Q: What does r2SCAN give for KNa$_2$POS$_3$ (Cm, No. 8) (+3% (001) biaxial strain)?
A: The theoretical E$_{gap}$ is 3.58 eV.

Q: What does r2SCAN with spin–orbit coupling give for valence-band holes in Ba$_4$BiSbO (I4mm, No. 107) (remark: The undoped crystal's own electrons and holes change the coefficient by 10 μV/K or more up to 10¹⁹ per cm³ at 900 K, and the second set's often at heavier doping and lower temperature too. Those values hang on the gap, and on giving electrons and holes the same relaxation time. r2SCAN usually makes a gap too narrow. HSE06 gives these bands a gap of 0.70 eV)?
A: The maximum PF/τ at 300 K is 3.2 ×10¹⁰ W/(m K² s), the maximum PF/τ at 600 K is 7.4 ×10¹⁰ W/(m K² s) and the maximum PF/τ at 900 K is 12 ×10¹⁰ W/(m K² s).

Task: estimate the r2SCAN+rVV10 with HSE06 band edges result for Mg on Pr's site in PrOBr (P4/nmm).
Answer: emission bandwidth at 300 K for electron capture by a center of charge 0 0.63 eV

Q: What does r2SCAN+U and HSE06 give for MgMnTi$_2$O$_6$ (magnesium manganese titanium oxide) (R3, No. 146)?
A: The highest electromechanical coupling k² in the thickness-shear mode is 0.1 %, the maximum e$_{31}$,f of a clamped film is 0.17 C/m2 and the maximum piezoelectric energy-harvesting figure of merit (FOM) is 0.14 GPa.

Task: estimate the r2SCAN result for Mn2RuIr6 (P-1).
Answer: Ru quadrupolar coupling constant C$_Q$ (absolute value) 42.4 MHz and position of the highest-frequency peak in the ruthenium NQR spectrum 12.3 MHz

Task: estimate the r2SCAN+rVV10 result for GaBrF (P$\bar{1}$, No. 2).
Answer: hole effective mass at 6° from the b axis 0.89 m₀, hole effective mass along a direction 7° from [10$\bar{1}$] 8.6 m₀ and hole effective mass along a direction 18° from [1$\bar{1}$1] 13 m₀

Q: What does G0W0 with spin-orbit coupling give for Cs$_3$AgAl$_4$O$_8$ (cesium silver aluminum oxide) (Pca2$_1$, No. 29)?
A: The theoretical E$_{gap}$ is 4.78 eV.

Q: What does r2SCAN+rVV10 shifted to the HSE06 gap give for CsCeTeCl$_2$ (Cmcm, No. 63)?
A: The refractive index for 589 nm light polarised parallel to the a-axis is 2.14, the RI at 589 nm (along b) is 1.86 and the n (E ∥ c, λ = 589 nm) is 2.14.

Q: What does r2SCAN+rVV10 give for Cu$_3$InTe$_4$ (copper indium telluride) (P$\bar{4}$m2, No. 115)?
A: The plasma energy ħω_p is 3.04 eV, the Fermi-surface rms average of v$_F$ is 4.68 ×10⁵ m/s, the ρ$_{0λ}$ product is 26.2 ×10⁻¹⁶ Ω m², the lowest Drude plasma frequency is 1.99 eV, the maximum plasma frequency is 3.45 eV and the ρ$_{0λ}$ along the best axis is 20.4 ×10⁻¹⁶ Ω m².

Q: What does r2SCAN give for V$_2$Mo$_{13}$ intermetallic (P$\bar{1}$, No. 2)?
A: The partial DOS of V 3d states at E$_F$ per eV and V atom is 0.57 and the partial DOS of Mo 4d states at E$_F$ per eV and Mo atom is 0.37.

Task: estimate the HSE06 result for Tl$_2$HgUBr$_8$ (thallium mercury uranium bromide) (P2/m, No. 10).
Answer: highest U on-site moment magnitude within atom-centered spheres 1.93 μ_B

Q: What does r2SCAN give for Ba$_2$Sn$_2$Ge (barium tin germanide) (C2/m, No. 12) (remark: metallic, and in good metals electrons carry most of the heat)?
A: The Pugh's ratio B/G is 2.61, the v$_l$ is 2.81 km s⁻¹, the v$_t$ is 1.42 km s⁻¹, the mean acoustic wave velocity is 1.59 km s⁻¹, the Debye temperature T$_D$ is 145 K and the minimum lattice thermal conductivity is 0.30 W/mK.

Task: estimate the r2SCAN result for Ti$_5$Ge$_2$Sb$_2$ (Cmce, No. 64).
Answer: mean atomic volume 18.0 Å^3/atom

Q: What does r2SCAN give for ScW2 (P63/mmc)?
A: The C11 is 281 GPa, the C12 is 142 GPa, the C13 is 139 GPa, the C33 is 286 GPa and the C44 is 50.4 GPa.

Q: What does r2SCAN+rVV10 give for AuAs$_3$Te$_4$ (I4/mmm, No. 139)?
A: The density of states at the Fermi energy is 0.43 per eV per atom.

Q: What does r2SCAN give for Cu4In (I4/m)?
A: The density of states at the Fermi energy is 0.29 per eV per atom.